{"compound": "F2LiO8Si2Y3", "space_group": "C2/c", "system": "electron carriers", "method": "HSE06 + SOC", "S (900 K, doping 1e+18 cm⁻³) [μV/K]": -616, "S (900 K, doping 1e+19 cm⁻³) [μV/K]": -419, "S (900 K, doping 1e+20 cm⁻³) [μV/K]": -229, "S (900 K, doping 1e+21 cm⁻³) [μV/K]": -83}
{"compound": "silver gold oxide (AgAuO2)", "space_group": "P2_1/c", "system": "electron carriers", "method": "r2SCAN + SOC", "remark": "The undoped crystal's own electrons and holes change the coefficient by 10 μV/K or more up to 10¹⁹ per cm³ at 900 K, and the second set's often at heavier doping and lower temperature too. Those values hang on the gap, and on giving electrons and holes the same relaxation time. r2SCAN usually makes a gap too narrow. HSE06 gives these bands a gap of 1.85 eV", "S (900 K, doping 1e+18 cm⁻³) [μV/K]": -329, "S (900 K, doping 1e+19 cm⁻³) [μV/K]": -479, "S (900 K, doping 1e+20 cm⁻³) [μV/K]": -302, "S (900 K, doping 1e+21 cm⁻³) [μV/K]": -121}
{"compound": "SrMgSn", "space_group": "Pnma", "system": "holes", "method": "HSE06 + SOC", "S (900 K, doping 1e+18 cm⁻³) [μV/K]": -48, "S (900 K, doping 1e+19 cm⁻³) [μV/K]": -38, "S (900 K, doping 1e+20 cm⁻³) [μV/K]": 50, "S (900 K, doping 1e+21 cm⁻³) [μV/K]": 62}
{"compound": "rock-salt SeSn", "system": "hole carriers", "method": "HSE06 + SOC", "S (900 K, doping 1e+18 cm⁻³) [μV/K]": -10, "S (900 K, doping 1e+19 cm⁻³) [μV/K]": 23, "S (900 K, doping 1e+20 cm⁻³) [μV/K]": 165, "S (900 K, doping 1e+21 cm⁻³) [μV/K]": 98}
{"compound": "tetragonal O4TiZn2", "system": "electron carriers", "method": "HSE06 + SOC", "S (900 K, doping 1e+18 cm⁻³) [μV/K]": -712, "S (900 K, doping 1e+19 cm⁻³) [μV/K]": -513, "S (900 K, doping 1e+20 cm⁻³) [μV/K]": -317, "S (900 K, doping 1e+21 cm⁻³) [μV/K]": -136}
{"compound": "IrSSi", "space_group": "P2_1/c", "system": "hole carriers", "method": "r2SCAN + SOC", "remark": "The undoped crystal's own electrons and holes change the coefficient by 10 μV/K or more up to 10¹⁸ per cm³ at 900 K, and the second set's often at heavier doping and lower temperature too. Those values hang on the gap, and on giving electrons and holes the same relaxation time. r2SCAN usually makes a gap too narrow. HSE06 gives these bands a gap of 1.75 eV", "S (900 K, doping 1e+18 cm⁻³) [μV/K]": 703, "S (900 K, doping 1e+19 cm⁻³) [μV/K]": 525, "S (900 K, doping 1e+20 cm⁻³) [μV/K]": 332, "S (900 K, doping 1e+21 cm⁻³) [μV/K]": 160}
{"compound": "Li16N8OTa2", "space_group": "R-3", "system": "hole carriers", "method": "HSE06 + SOC", "S (900 K, doping 1e+18 cm⁻³) [μV/K]": 852, "S (900 K, doping 1e+19 cm⁻³) [μV/K]": 654, "S (900 K, doping 1e+20 cm⁻³) [μV/K]": 456, "S (900 K, doping 1e+21 cm⁻³) [μV/K]": 257}
{"compound": "CaZn2(PO4)2", "space_group": "P-1", "system": "holes", "method": "HSE06 + SOC", "remark": "The holes are so heavy that they may hop rather than move in bands, which the calculation assumes", "S (900 K, doping 1e+18 cm⁻³) [μV/K]": 798, "S (900 K, doping 1e+19 cm⁻³) [μV/K]": 600, "S (900 K, doping 1e+20 cm⁻³) [μV/K]": 401, "S (900 K, doping 1e+21 cm⁻³) [μV/K]": 204}
{"compound": "thortveitite-type As2Ca2O7", "space_group": "C2/m", "system": "electron carriers", "method": "r2SCAN + SOC", "S (900 K, doping 1e+18 cm⁻³) [μV/K]": -557, "S (900 K, doping 1e+19 cm⁻³) [μV/K]": -360, "S (900 K, doping 1e+20 cm⁻³) [μV/K]": -176}
{"compound": "lanthanum molybdenum oxide (La2Mo2O9)", "space_group": "P1", "system": "electron carriers", "method": "HSE06 + SOC", "remark": "The electrons are so heavy that they may hop rather than move in bands, which the calculation assumes", "S (900 K, doping 1e+18 cm⁻³) [μV/K]": -760, "S (900 K, doping 1e+19 cm⁻³) [μV/K]": -562, "S (900 K, doping 1e+20 cm⁻³) [μV/K]": -363, "S (900 K, doping 1e+21 cm⁻³) [μV/K]": -160}
{"compound": "CuIn5S4Se4", "space_group": "P-42m", "system": "electron carriers", "method": "HSE06 + SOC", "S (900 K, doping 1e+18 cm⁻³) [μV/K]": -415, "S (900 K, doping 1e+19 cm⁻³) [μV/K]": -226, "S (900 K, doping 1e+20 cm⁻³) [μV/K]": -83}
{"compound": "silver gold fluoride (AgAuF4)", "space_group": "I4/mcm", "system": "electron carriers", "method": "HSE06 + SOC", "S (900 K, doping 1e+18 cm⁻³) [μV/K]": -805, "S (900 K, doping 1e+19 cm⁻³) [μV/K]": -607, "S (900 K, doping 1e+20 cm⁻³) [μV/K]": -409, "S (900 K, doping 1e+21 cm⁻³) [μV/K]": -217}